crystal  symmetry  case  functional  remark  result
GeNpS<sub>4</sub>Tl<sub>2</sub>  P2/m  -  r²SCAN+rVV10  -  electrons per atom (filled shells, Tl 6s) 1.9; band centre from the valence band top (filled shells, Tl 6s) -4.71 eV; electrons per atom (filled shells, Tl 6p) 0.9; electrons per atom (filled shells, Np 6d) 2.3; electrons per atom (filled shells, Np 5f) 3.9; band centre from the valence band top (filled shells, Np 5f) -1.20 eV
HfMg<sub>6</sub>S<sub>8</sub>  Fm-3m  -  DFT-r2SCAN  -  hole Frohlich coupling 2.56; hole polaron binding 123 meV; mean longitudinal polar phonon 46 meV
Ti<sub>2</sub>Zr  Cmcm  -  DFT-r2SCAN  -  magnetic moment 0.00 μB/atom
Gd6MoO12  R-3  -  DFT-r2SCAN  -  bulk modulus 149 GPa
Nb<sub>5</sub>Ta  Cmmm  -  DFT-r2SCAN  -  density of states within about 0.2 eV of the Fermi level 1.405 states/eV per atom; shear modulus (Hill average) 37.10 GPa; Young's modulus (Hill average) 104.1 GPa; Poisson's ratio (Hill average) 0.403; longitudinal speed of sound in a polycrystal 4.808 km/s; transverse speed of sound in a polycrystal 1.935 km/s
amorphous Al<sub>3</sub>NO<sub>3</sub>  -  O monovacancy (V<sub>O</sub>), mean over sites  DFT-HSE06  this method missed its lab check in oxides; a learned potential made the glass  vertical level above valence band (charge -1 to 0) 3.12 eV; vertical level below conduction band (charge -1 to 0) 1.46 eV; vertical level above valence band (charge -2 to -1) 3.31 eV; vertical level below conduction band (charge -2 to -1) 1.27 eV
Fe3Co2PdNi6  Pmm2  -  DFT (LDA)  doubtful: it includes the strain energy of another functional's geometry  formation energy -0.02 eV/atom
MgS<sub>2</sub>SeZn<sub>2</sub>  P3m1  -  M11-L  -  electron effective mass 0.19 m_e